cubic MgO2
functional: DFT-r2SCAN
remark: The zero-point shift is larger than 1.5 eV, far beyond any that we have tested, so it's doubtful
average static dielectric constant: 6.2
mean energy ⟨ħω⟩ of the polar phonon modes: 72 meV
average phonon energy: 53 meV